DFT results

BiSb3P4Te4 (#1) was studied in MACE-MPA-0+D3(BJ) (machine-learned potential), where its softest optical mode frequency at q = 0 (negative if unstable) equals 27.27 cm-1.